Compound, Symmetry, Theory, Result
C₈H₈ClN₃O₅Ru, P1̄, r2SCAN+rVV10 shifted to the HSE06 gap, "refractive index (589 nm, 40° from c) 1.79; index of refraction at 49° to the b-axis for a wavelength of 589 nm 1.90; index of refraction at 36° to the a-axis for a wavelength of 589 nm 2.09"
GdDyS2Cl2, Pmm2, r2SCAN+rVV10 shifted to the HSE06 gap, refractive index at 589 nm for light polarized along a 2.18; refractive index along the b axis at 589 nm 2.30; refractive index nc at 589 nm 2.08